| Compound | Space group | Theory | Result |
|---|---|---|---|
| Mo₃VS₈ | Cmcm | rVV10 | cell volume V (Z = 4) 876.3 Å³ |
| ZrPd₃ | Pm-3m | DFT-r2SCAN | cell volume V 63.92 Å³; number of formula units Z 1 |